Calculated properties

compound; space group; functional; lowest polar vibration [cm⁻¹]
MoO(PO4); #85; derived from displacements and Berry phases for the dielectric response (r²SCAN+U+rVV10); 220